Computed values

Formula; Symmetry; Theory; Lowest optical phonon frequency at Γ (imaginary shown as negative) [cm⁻¹]
rhombohedral NaLi₂Bi; R3m, #160; SG4; 105.0
monoclinic HfNbSiGe; P2₁/m, #11; PET-OMat-S (machine-learned potential); 105.5